We ran r²SCAN + SOC on holes in Bi$_{2}$TeSe$_{2}$ (R3m) (remark: The undoped crystal's own electrons and holes change the coefficient by 10 μV/K or more up to 10¹⁸ per cm³ at 300 K, up to 10¹⁹ at 600 K and up to 10²⁰ at 900 K, and the second set's often at heavier doping and lower temperature too. Those values, of which some even have their sign reversed, hang on the gap, and on giving electrons and holes the same relaxation time. r2SCAN usually makes a gap too narrow. HSE06 gives these bands a gap of 0.05 eV) and found that its Seebeck coefficient at 900 K (doping 1e+20 per cm³) is 219 μV/K and its Seebeck coefficient at 900 K (doping 1e+21 per cm³) is 135 μV/K.